With r2SCAN, we obtain for Nb5Ga2Al (I4/mcm) an atomic volume of 17.1 Å³/atom.